Computed values

film of TaSi₃ on HfO₂ | DFT-r2SCAN (remark: a learned potential made the glass; this method failed a lab check: effective work function on HfO₂) | effective work function: 3.98 eV
film of AlTc on HfO₂ | DFT-r2SCAN (remark: a learned potential made the glass; this method failed a lab check: effective work function on HfO₂) | effective work function: 3.719 eV
film of crystalline W₃YN₄ on HfSiO₄, with 7 interfacial O atoms per nm² | DFT-r2SCAN (remark: a learned potential made the glass; this method failed its lab check) | effective work function: 4.773 eV
film of crystalline AuNb on Al₂O₃, with 2 interfacial O atoms per nm² | DFT-r2SCAN (remark: a learned potential made the glass; this method failed its lab check) | effective work function: 4.346 eV
largely disordered AlY on amorphous Al2O3 with 4.5 O/nm² between them | DFT-r2SCAN (remark: a learned potential made the glass; this method failed its lab check) | effective work function: 2.960 eV
crystalline Ta3TiN4 on amorphous HfSiO4 with 4.5 O/nm² between them | DFT-r2SCAN (remark: a learned potential made the glass; this method failed its lab check) | effective work function: 5.368 eV
film of largely disordered AlHf on ZrO₂, with 7 interfacial O atoms per nm² | DFT-r2SCAN (remark: a learned potential made the glass; this method failed its lab check) | effective work function: 3.547 eV
largely disordered Tl on amorphous Al2O3 with 4.5 O/nm² between them | DFT-r2SCAN (remark: a learned potential made the glass; this method failed its lab check) | effective work function: 4.689 eV
crystalline HfAlN2 on amorphous ZrO2 with 7 O/nm² between them | DFT-r2SCAN (remark: a learned potential made the glass; this method failed its lab check) | effective work function: 5.367 eV